| Compound | Space group | Functional | Magnetic moment per atom [μB per atom] |
|---|---|---|---|
| SrAuSb | P$\bar{6}$m2 | GGA-PBE | 0.00 |
| RbIn(SeO$_{3}$)$_{2}$ | P$\bar{3}$m1 | HSE06 | 0.00 |